{"compound": "AcCr4Am3O12", "space_group": "Pm", "method": "r2SCAN+U", "total magnetic moment per atom [μB/atom]": 0.9}
{"compound": "Bi2MnTe4", "space_group": "R-3m", "method": "r2SCAN+rVV10", "total magnetic moment per atom [μB/atom]": 0.0}
{"compound": "Li5WBr8", "space_group": "Cmmm", "method": "r2SCAN+U", "total magnetic moment per atom [μB/atom]": 0.0}
{"compound": "Li4CuP6O18", "space_group": "P1", "method": "r2SCAN+U", "total magnetic moment per atom [μB/atom]": 0.0}
{"compound": "YTi36Si17N18", "space_group": "P-6m2", "method": "r2SCAN meta-GGA", "total magnetic moment per atom [μB/atom]": 0.0}
{"compound": "Cd2Ni3O8", "space_group": "C2/m", "method": "r2SCAN+U", "total magnetic moment per atom [μB/atom]": 0.0}
{"compound": "YSc7", "space_group": "Immm", "method": "r2SCAN meta-GGA", "total magnetic moment per atom [μB/atom]": 0.0}
{"compound": "WFeBi2", "space_group": "P3m1", "method": "r2SCAN+rVV10", "remark": "the magnetic order is undecided", "total magnetic moment per atom [μB/atom]": 0.7}
{"compound": "VCrB4", "space_group": "Immm", "method": "r2SCAN meta-GGA", "total magnetic moment per atom [μB/atom]": 0.0}
{"compound": "ordered Cd0.5Zn0.5Se", "space_group": "P-4m2", "method": "r2SCAN meta-GGA", "total magnetic moment per atom [μB/atom]": 0.0}
{"compound": "CrMn2Ga", "space_group": "Fm-3m", "method": "DFT-LDA", "remark": "doubtful", "total magnetic moment per atom [μB/atom]": 0.9}
{"compound": "CuReBr6", "space_group": "C2/m", "method": "r2SCAN+rVV10", "total magnetic moment per atom [μB/atom]": 0.0}
{"compound": "NbVPt6", "space_group": "P4/mmm", "method": "r2SCAN meta-GGA", "total magnetic moment per atom [μB/atom]": 0.3}
{"compound": "Ti3SeCl7", "space_group": "P3", "method": "r2SCAN+U+rVV10", "total magnetic moment per atom [μB/atom]": 0.3}
{"compound": "TlPb2NpCl8", "space_group": "P2/m", "method": "r2SCAN+U", "total magnetic moment per atom [μB/atom]": 0.3}
{"compound": "Fe6PtPdNi2", "space_group": "P4mm", "system": "-4.5% biaxial strain in the (001) plane", "method": "HISS", "total magnetic moment per atom [μB/atom]": 2.0}
{"compound": "Y5SnGe2", "space_group": "I4/mcm", "method": "r2SCAN meta-GGA", "total magnetic moment per atom [μB/atom]": 0.1}
{"compound": "FeCoRh4Ga2", "space_group": "P4/mmm", "method": "r2SCAN meta-GGA", "total magnetic moment per atom [μB/atom]": 0.9}
{"compound": "PtAl35N36", "space_group": "P3m1", "method": "r2SCAN meta-GGA", "total magnetic moment per atom [μB/atom]": 0.0}
{"compound": "Zr2BN", "space_group": "P63/mmc", "method": "r2SCAN meta-GGA", "total magnetic moment per atom [μB/atom]": 0.0}
{"compound": "KCu2Cl3", "space_group": "Immm", "method": "r2SCAN+rVV10", "total magnetic moment per atom [μB/atom]": 0.0}
{"compound": "Ti5NbAl4", "space_group": "P4/mmm", "method": "r2SCAN meta-GGA", "total magnetic moment per atom [μB/atom]": 0.1}
{"compound": "MnAgGa2", "space_group": "P4/mmm", "method": "PBEsol+SOC", "total magnetic moment per atom [μB/atom]": 0.5}
{"compound": "C8H20Br2CoO6", "space_group": "P-1", "method": "r2SCAN+rVV10", "total magnetic moment per atom [μB/atom]": 0.1}